Simulation summary

| compound | symmetry | theory | result |
|---|---|---|---|
| AlCrO6Rh | P4_2nm, #102 | r2SCAN meta-GGA | √⟨u²⟩ per Cartesian component for Al at 0 K 0.043 angstrom; √⟨u²⟩ per Cartesian component for Cr at 0 K 0.037 angstrom; √⟨u²⟩ per Cartesian component for Rh at 0 K 0.028 angstrom; √⟨u²⟩ per Cartesian component for O at 0 K 0.050 angstrom |
| Nb3SiC | Cmcm | r2SCAN meta-GGA | √⟨u²⟩ per Cartesian component for Nb at 0 K 0.032 angstrom; √⟨u²⟩ per Cartesian component for Si at 0 K 0.044 angstrom; √⟨u²⟩ per Cartesian component for C at 0 K 0.052 angstrom |
| GeMn2 | P6_3/mmc, #194 | r2SCAN meta-GGA | √⟨u²⟩ per Cartesian component for Mn at 0 K 0.046 angstrom; √⟨u²⟩ per Cartesian component for Ge at 0 K 0.042 angstrom |
| CaInRh | Pnma, #62 | r2SCAN meta-GGA | √⟨u²⟩ per Cartesian component for Ca at 0 K 0.054 angstrom; √⟨u²⟩ per Cartesian component for Rh at 0 K 0.042 angstrom; √⟨u²⟩ per Cartesian component for In at 0 K 0.039 angstrom |